First-principles data

| formula | symmetry | system | functional | remark | result |
|---|---|---|---|---|---|
| CaLaO₄ | Cm, No. 8 | - | r2SCAN | - | average Ca vibrational frequency ωav 202 cm-1; average La vibrational frequency ωav 139 cm-1; average O vibrational frequency ωav 344 cm-1 |
| ZnMg₃Si₂S₈ | R-3m, No. 166 | - | PBEsol | doubtful | mean clamped-ion dielectric constant 6.763; mean long-wavelength refractive index 2.600 |
| BaPb2Br5Cl | Cm | - | PET-OMat-S (machine-learned potential) | - | lowest Γ-point phonon frequency excluding acoustic modes (imaginary reported as negative) 21.07 cm-1 |
| NaMnO4 | P21/c | - | r2SCAN shifted to the HSE06 gap | - | long-wavelength refractive index 2.13; ε_inf 4.54; n at 589 nm 2.31; zero-frequency electronic birefringence Δn(0) 0.029; refractive-index anisotropy at 589 nm 0.043; Abbe number 7.4 |
| BeGeN₂ | Pna2₁, No. 33 | H at an interstitial site | HSE06 | - | (+/−) CTL above the VBM 3.31 eV; (+/−) CTL below the CBM 1.72 eV |
| 3C-silicon carbide | F-43m, No. 216 | C-site B adjacent to C-site B | r2SCAN | - | binding energy Eb ((B_C-B_C)⁺ formed from B_C⁰ + B_C⁺, isolated defects minus complex) 0.85 eV; binding energy Eb ((B_C-B_C)⁰ formed from B_C⁰ + B_C⁰, isolated defects minus complex) 0.86 eV; binding energy Eb ((B_C-B_C)⁻ formed from B_C⁻ + B_C⁰, isolated defects minus complex) 0.49 eV; binding energy Eb ((B_C-B_C)²⁻ formed from B_C⁻ + B_C⁻, isolated defects minus complex) -0.46 eV |
| Ga₂Ru₃Sc | P-3m1, No. 164 | - | r2SCAN | - | reflectance at 450 nm 46 %; reflectance at 550 nm 38 %; reflectance at 633 nm 45 %; reflectance at 650 nm 46 % |
| AlGaCu₂Te₄ | I-4, No. 82 | missing Te atom, growth conditions most conducive to defect formation | r2SCAN+rVV10 with HSE06 band edges | further charges may be stable | E_form at the VBM (q = +2) 2.50 eV; E_form at the VBM (q = +1) 3.12 eV; E_form at the VBM (q = 0) 2.41 eV; E_form at the VBM (q = -1) 3.37 eV; E_form at the VBM (q = -2) 4.29 eV; E_form at the VBM (q = -3) 6.21 eV |
| chalcopyrite cadmium silicon phosphide | - | - | r2SCAN | - | conduction-band effective mass parallel to the ab plane 0.30 m₀; conduction-band effective mass along c 0.64 m₀ |
| ErNiO3 | P21/c | - | r2SCAN+U | 4f moments left out | relative change in magnetic moment per unit volumetric strain, (dM/M)/(dV/V) 1.16; bulk modulus B 200 GPa |
| Ce₂PBr₂ | P-3m1, No. 164 | - | HSE06 | - | calculated energy gap 0.00 eV |
| LiK₂P | R3m, No. 160 | - | PBEsol | - | average electron effective mass 0.14 m₀ |
| iron pyroborate | P-1, No. 2 | - | r2SCAN+U | - | spacing between the uppermost valence band and the next one of like spin 0.00 eV |
| InGeS₃ | P-31m, No. 162 | conduction-band electrons | r2SCAN+SOC | - | S (900 K, doping 1e+18 cm⁻³) -443 μV K⁻¹; S (900 K, doping 1e+19 cm⁻³) -251 μV K⁻¹; S (900 K, doping 1e+20 cm⁻³) -100 μV K⁻¹ |
| SrAsH | R3m, No. 160 | - | B1WC | - | E_onset (α = 10 μm⁻¹) 2.671 eV; reflectance R at λ = 589 nm 22.00 %; n at 589 nm 2.767; optical constant k at λ = 589 nm 0.000; n at 193 nm 2.366; optical constant k at λ = 193 nm 1.483 |
| Pb₃KCs₄F₁₂ | Im-3m, No. 229 | - | r2SCAN | - | calculated energy gap 0.00 eV |
| SnGa₂MgO₆ | R3, No. 146 | - | rSCAN | - | calculated lowest direct bandgap 3.388 eV |
| YScPt4In2 | P-6m2 | - | r2SCAN | - | real part of the relative permittivity at 633 nm -1.2; dielectric loss factor ε″ at 633 nm wavelength 12 |
| trigonal dititanium carbide | R-3m, No. 166 | - | r2SCAN | - | elastic stiffness coefficient c13 61.89 GPa; elastic stiffness coefficient c33 234.5 GPa; elastic stiffness coefficient c44 39.83 GPa; isotropic Poisson ratio (VRH) 0.297; longitudinal acoustic velocity (polycrystalline average) 7.196 km s⁻¹; transverse acoustic velocity vT in polycrystalline form 3.866 km s⁻¹ |
| plutonyl sulfate | P2₁/c, No. 14 | - | r2SCAN+U | - | energy separation between the spin-up and spin-down valence band maxima 0.01 eV; opposite-spin conduction band edge above the CBM 0.29 eV |
| InBiTe | Pnma, No. 62 | T = 300 K | r2SCAN+rVV10 | - | a-axis lattice thermal conductivity of a single 100 nm grain 1.1 W/(m·K); phonon thermal conductivity in the b direction inside one 100 nm grain 2.6 W/(m·K); lattice contribution to the thermal conductivity along c within one grain of size 100 nm 0.73 W/(m·K) |
| ThSiTe | I4/mmm, No. 139 | - | r2SCAN+rVV10 | - | real part of the relative permittivity at 633 nm 11; dielectric loss factor ε″ at 633 nm wavelength 8.7 |
| Cr₂W | Fd-3m, No. 227 | - | r2SCAN | - | absorption cross section per particle volume (C_abs/V) for a small sphere immersed in water, 400 to 700 nm 8.2 μm²/μm³; absorption cross section per particle volume (C_abs/V) for a small sphere immersed in water, 700 to 1350 nm 3.4 μm²/μm³ |
| Al₂Au₈Mg | C2/m, No. 12 | - | r2SCAN | - | C44 35.6 GPa; C55 15.3 GPa; C66 43.7 GPa; C15 6.8 GPa; C25 10.3 GPa; C35 2.4 GPa |